Computed values

CdGa4Bi4S (No. 160) by PBEsol → elastic stiffness constant C44 18.46 GPa, ν_VRH 0.285, longitudinal wave speed c_L in a polycrystal 3.250 km s⁻¹, polycrystalline shear wave velocity 1.781 km s⁻¹, Θ_D (elastic) 189.6 K
Cd6S5Se (No. 157) by Stillinger-Weber (force field) → elastic stiffness constant C44 37.09 GPa, ν_VRH 0.228, longitudinal wave speed c_L in a polycrystal 4.748 km s⁻¹, polycrystalline shear wave velocity 2.819 km s⁻¹, Θ_D (elastic) 316.6 K
InAlPSb (P-4m2) by PBEsol → elastic stiffness constant C44 36.81 GPa, ν_VRH 0.291, Vickers hardness (empirical model) 4.362 GPa, longitudinal wave speed c_L in a polycrystal 4.654 km s⁻¹, polycrystalline shear wave velocity 2.527 km s⁻¹, Θ_D (elastic) 279.7 K
TiIrCuIn (No. 216) by optPBE-vdW → elastic stiffness constant C44 57.08 GPa, ν_VRH 0.416